Calculated properties

compound  space group  system  functional  remark  result
RbScS2O8  P-3m1  hole carriers  r2SCAN + spin-orbit coupling  -  Seebeck coefficient α for a doping density of 1e+18/cm³ at 600 K 838 μV K⁻¹; Seebeck coefficient α for a doping density of 1e+19/cm³ at 600 K 639 μV K⁻¹; Seebeck coefficient α for a doping density of 1e+20/cm³ at 600 K 441 μV K⁻¹; Seebeck coefficient α for a doping density of 1e+21/cm³ at 600 K 242 μV K⁻¹
Os3TlO9  P6/mmm  -  r2SCAN+rVV10, harmonic  -  softest optical mode frequency at the Γ point (r2SCAN, negative for an unstable mode) -33 cm^-1; highest zone-centre mode frequency from r²SCAN, neglecting LO–TO splitting 771 cm^-1; minimum r2SCAN phonon frequency at cell-doubling zone-boundary points (negative if imaginary) -90 cm^-1; frequency of the most unstable phonon mode from r2SCAN (negative, or 0 if all modes are stable) -90 cm^-1; phonon cutoff frequency from r2SCAN 863 cm^-1
Zn3Si2GeC3S3  P31m  -  PET-OMat-S (machine-learned potential)  -  modulus of rigidity (Hill average) 73.23 GPa; VRH Young's modulus 181.8 GPa; highest Gamma-point phonon wavenumber of the calculated cell 690.2 cm^-1; ΔE_mix vs. P3m1 ZnGeCS and P3m1 ZnSiCS -2.975 meV atom⁻¹; polycrystalline Poisson's ratio ν (Hill average) 0.241; polycrystalline P-wave velocity 7.057 km s⁻¹
GaZnCa6  I4/mmm  -  r²SCAN  metallic, and in good metals electrons carry most of the heat  bulk modulus divided by modulus of rigidity 1.39; compressional wave velocity 4.55 km s⁻¹; transverse sound velocity 2.76 km s⁻¹; mean sound speed 3.05 km s⁻¹; Debye temperature (Θ_D) 282 K; minimum lattice thermal conductivity 0.54 W/m-K
Al3Zr12Mg  P4/mmm  -  r²SCAN  -  average energy of a set of vacancies 2.20 eV
Bi2Te3O10  C2/c  (001) biaxial strain, ε = -1.5%  PBEsol  -  directionally averaged hole effective mass (harmonic mean) 1.443 m0; total energy per atom referenced to zero strain 1.887 meV atom⁻¹; average in-plane normal stress (+ tensile, − compressive) -1.028 GPa
ZnPd5Y6  Cmmm  -  r²SCAN  -  ρλ along the worst axis 12.9 ×10⁻¹⁶ Ω m²
Ir3CaGe2  P6/mmm  -  r²SCAN  -  Re(ε) at 633 nm -4.3; dielectric loss factor ε″ at 633 nm wavelength 15
CuPtLa2  P21/m  -  r²SCAN  -  spectral width of the hyperbolic regime 0.00 eV; average interband ε₂ between 800 and 2500 nm 30
Ti3ZrN4  R-3m  -  r²SCAN  -  ω_log (r2SCAN) 31.6 meV; λ_L (clean limit, r2SCAN) 37 nm; intrinsic coherence length ξ_0 from r²SCAN 43 nm; spread of SC gap Δ(k) over the FS, r2SCAN 33 %; twice the first moment of the Eliashberg function α²F(ω) in r2SCAN 1223 meV²
CaRuGe  P4/nmm  -  r²SCAN  -  L* value 72; a* 2; CIE b* 6; CIELAB chroma C* 6
AgPdCaSr  Amm2  -  r²SCAN  -  elastic constant C11 63.6 GPa; elastic constant C12 33.0 GPa; elastic constant C13 36.4 GPa; elastic constant C22 55.4 GPa; elastic constant C23 24.5 GPa; elastic constant C33 64.4 GPa
GaIn2Pd2(01-11) surface  P-3m1  -  r²SCAN  -  E_surf 0.99 J/m²
RuLuNaH6  F-43m  shear strain of +6.75% between the [110] and [001] directions  r²SCAN  -  average distance from each atom to its closest neighbor 1.844 Å; minimum first-shell distance around Ru 1.690 Å; first-shell Ru bond distance (max.) 1.694 Å
CuRhSnS4  Imma  electrons  HSE06 + spin-orbit coupling  -  Seebeck coefficient α for a doping density of 1e+18/cm³ at 900 K -650 μV K⁻¹; Seebeck coefficient α for a doping density of 1e+19/cm³ at 900 K -455 μV K⁻¹; Seebeck coefficient α for a doping density of 1e+20/cm³ at 900 K -277 μV K⁻¹; Seebeck coefficient α for a doping density of 1e+21/cm³ at 900 K -134 μV K⁻¹
Ca2CdO2Cl2  C2/m  -  r2SCAN shifted to the HSE06 gap  -  refractive index in the long-wavelength limit 1.80; electronic contribution to the dielectric constant 3.23; refractive index at a wavelength of 589 nm 1.83; optical anisotropy Δn in the long-wavelength limit 0.016; Δn at 589 nm 0.019; constringence 37
CdMg2As2  P3m1  -  r²SCAN  -  electron density-of-states effective mass 0.73 m0; effective conduction band density of states (300 K) 1.5e+19 per cm³; splitting between the lowest and second-lowest conduction bands 0.92 eV; hole effective mass 0.42 m0; DOS effective mass m*_DOS (holes) 1.0 m0; 300 K effective density of valence-band states N_V 2.7e+19 per cm³
CdHgS2  Pna21  -  HSE06 + spin-orbit coupling  -  equilibrium electron-hole pair density of the undoped crystal at 900 K 8.6e+15 per cm³
Zr(0001)/NbB(010) interface  -  -  r2SCAN+rVV10  -  work of separation (WoS) 4.34 J/m²; min(W_sep, 2γ_metal) 3.90 J/m²; Young contact angle θ_Y 0 degrees; interface spacing 2.17 Å
SrGeOS2  P212121  -  r2SCAN shifted to the HSE06 gap  -  index of refraction along a at a wavelength of 589 nm 1.98; n_b(589 nm) 2.11; n_c(589 nm) 2.09
SnAg2K2S4  P2/c  -  r2SCAN+rVV10  -  K 3p orbital occupancy per atom 6.0; K 3p-band center vs. VBM (occupied states) -13.44 eV; Ag 4d orbital occupancy per atom 9.8; Ag 4d-band center vs. VBM (occupied states) -2.99 eV; Sn 5s orbital occupancy per atom 1.2; Sn 5s-band center vs. VBM (occupied states) -8.32 eV
Ta2Ca4O9  P63/m  -  HSE06  -  formation enthalpy -3.13 eV atom⁻¹
CaMg4Ga2  Cmmm  -  r²SCAN  -  modulus of rigidity (G) 27.0 GPa; modulus of elasticity in tension 67.3 GPa; Poisson ratio (ν) 0.25; ρ_calc 2.89 g cm⁻³; bulk modulus of elasticity 44.2 GPa; universal anisotropy 0.35
NbTa7  I4/mmm  -  r²SCAN  metallic, and in good metals electrons carry most of the heat  bulk modulus divided by modulus of rigidity 3.17; compressional wave velocity 4.26 km s⁻¹; transverse sound velocity 2.01 km s⁻¹; mean sound speed 2.26 km s⁻¹; Debye temperature (Θ_D) 256 K; minimum lattice thermal conductivity 0.67 W/m-K